* monoclinic CaCm$_2$Te$_4$ [P2/m]: r2SCAN+rVV10 magnitude of the Cm spin magnetic moment with spin-orbit coupling 6.67 μ_B
* CaInPuCl6 [P-31c]: r2SCAN+rVV10 absolute local spin moment on Pu including SOC 4.55 μ_B, total spin magnetic moment with spin-orbit coupling 4.86 μB per formula unit